Calculated properties

Calculations on Mn2ClF3 (Imm2, orthorhombic) with r2SCAN+U yield a unit cell volume of 187.1 Å³ and a number of atoms in the cell of 12.
Calculations on BaSr2Tc2O7 (I4/mmm, tetragonal) with DFT-HSE06 yield a unit cell volume of 325.4 Å³, a number of atoms in the cell of 24 and a volume per atom of 13.56 Å³.
Calculations on SnSiGe2 (Amm2) with r2SCAN+rVV10 yield a unit cell volume of 395.9 Å³ and a number of atoms in the cell of 16.
Calculations on Ag with DFT-PBEsol yield a unit cell volume (4 atoms) of 66.41 Å³.
With DFT-r2SCAN, we obtain for Pd4Pt3 (C2/m, monoclinic) a unit cell volume (Z = 2) of 215.7 Å³.
With DFT (LDA), we obtain for A15 Zr3Au (Pm-3n) a unit cell volume (8 atoms) of 158.2 Å³ and a volume per atom of 19.78 Å³.
With DFT-PBEsol, we obtain for CsCl-type YRh a unit cell volume (Z = 1) of 38.82 Å³.
Calculations on V3Cr (Fm-3m, cubic) with DFT-PBEsol yield a unit cell volume of 198.5 Å³, a number of atoms in the cell of 16 and a volume per atom of 12.40 Å³.
Calculations on rock-salt PbSe with DFT-PBEsol yield a unit cell volume of 227.5 Å³ and a number of formula units Z of 4.
Calculations on Li3Ni2SbO6 (C2/m, monoclinic) with DFT-r2SCAN yield a unit cell volume of 223.4 Å³ and a number of formula units Z of 2.
Calculations on V2CGa (P63/mmc) with DFT (LDA) yield a unit cell volume (8 atoms) of 90.67 Å³.
Calculations on K4U3S10 (I4mm, tetragonal) with r2SCAN+rVV10 yield a unit cell volume (34 atoms) of 966.3 Å³.
With r2SCAN+D3, we obtain for L-SbOF a unit cell volume of 195.6 Å³ and a number of formula units Z of 4.
Calculations on Co3Pd3In2Bi2 (Pmm2) with PET-OMat-S (machine-learned potential) yield a unit cell volume of 187.0 Å³, a number of formula units Z of 1 and a volume per atom of 18.70 Å³.
Calculations on RbKMnF6 (F-43m, cubic) with DFT-PBEsol yield a unit cell volume (Z = 4) of 579.5 Å³ and a volume per atom of 16.10 Å³.
Calculations on Ge2InGaTe5 (P3m1, trigonal) with DFT (LDA) yield a unit cell volume (9 atoms) of 242.1 Å³ and a volume per atom of 26.90 Å³.
With MACE-MPA-0 (machine-learned potential), we obtain for AgCu2AsSe4 (P-42m, tetragonal) a unit cell volume of 210.0 Å³, a number of formula units Z of 1 and a volume per atom of 26.25 Å³.
Calculations on alpha-UB2C with DFT-r2SCAN yield a unit cell volume of 85.46 Å³, a number of formula units Z of 2 and a volume per atom of 10.68 Å³.
Calculations on NbMn2 (P63/mmc) with PBE+D3 yield a unit cell volume of 154.4 Å³ and a number of formula units Z of 4.
Calculations on BeZnTe2 (Pmn2_1, orthorhombic) with DFT-r2SCAN yield a unit cell volume of 203.8 Å³ and a number of formula units Z of 2.
With DFT-r2SCAN, we obtain for LiO2 (Fm-3m, cubic) a unit cell volume (12 atoms) of 95.34 Å³.
Calculations on BaAlBr6 (Fm-3m, cubic) with DFT-r2SCAN yield a unit cell volume (Z = 4) of 1449 Å³.
With HSEsol, we obtain for brownmillerite Sr2ScGaO5 a unit cell volume (36 atoms) of 496.1 Å³ and a volume per atom of 13.78 Å³.
With r2SCAN+rVV10, we obtain for Zn2AuSbO6 (Pmna, orthorhombic) a unit cell volume of 244.2 Å³ and a number of atoms in the cell of 20.